Calculated properties

- Cd2MgS2Se (P3m1): GGA-PBEsol conventional cell volume (Z = 1) 151.0 Å³
- Cd3Mg2O5 (Cm): LDA volume of the unit cell (20 atoms) 280.7 Å³
- Ag3Cu3In2Sn2 (Pm): HSE conventional cell volume (10 atoms) 190.8 Å³
- TiV2O7 (C2): r²SCAN unit cell volume 742.8 Å³, number of formula units Z 4
- trirutile-type NiO6Ta2: HSE unit cell volume (Z = 2) 203.6 Å³
- Au2GaMg (Fm-3m): r²SCAN unit cell volume 271.2 Å³, number of atoms in the cell 16
- CPZr3 (Cmcm): r²SCAN conventional cell volume 333.2 Å³, number of atoms in the cell 20
- Bi2GaHf2TaZr3 (Amm2): r²SCAN volume of the unit cell 392.9 Å³, number of atoms in the cell 18
- C11H7ClO3 (P-1): r2SCAN+rVV10 unit cell volume 444.0 Å³, number of formula units Z 2
- InO4Rb2Sc (C2/m): r²SCAN volume of the conventional unit cell 241.8 Å³, number of formula units Z 2
- akimotoite (MgO3Si) (R-3): r²SCAN cell volume V (hexagonal axes, 30 atoms) 262.8 Å³
- InPt2S3 (P-3m1): r²SCAN unit cell volume (12 atoms) 233.9 Å³
- GdHfN2 (R-3m): r²SCAN conventional cell volume (hexagonal axes, Z = 3) 158.0 Å³
- Br3LiNa2O3W (R3): HSE cell volume V (hexagonal axes, Z = 3) 592.9 Å³
- LaZnAl3 (I-4m2): LDA unit-cell volume 196.8 Å³, number of atoms in the cell 10
- LaN3W2 (Cmmm): r²SCAN volume of the conventional unit cell (Z = 10) 798.6 Å³
- CrMn3MoSc (P63mc): r²SCAN unit-cell volume (12 atoms) 179.8 Å³, volume per atom 14.98 Å³
- FeBe5 (P-3m1): r²SCAN cell volume (Z = 2) 101.2 Å³
- Li7Ni2 (P-31m): r²SCAN cell volume V 129.1 Å³, number of atoms in the cell 9
- InLuO3 (R-3): RPBE unit cell volume (hexagonal axes, Z = 6) 425.0 Å³
- Ba2Cl11Cr2Rb (I4/mmm): r2SCAN+U+rVV10 unit cell volume (32 atoms) 882.6 Å³, volume per atom 27.58 Å³
- Ca2GaNi2Si3 (Amm2): r²SCAN cell volume V 276.2 Å³, number of atoms in the cell 16, volume per atom 17.26 Å³
- AgBiEu (P63mc): r²SCAN cell volume (Z = 2) 167.9 Å³
- rock-salt InN (Fm-3m): MS2 unit cell volume (Z = 4) 100.7 Å³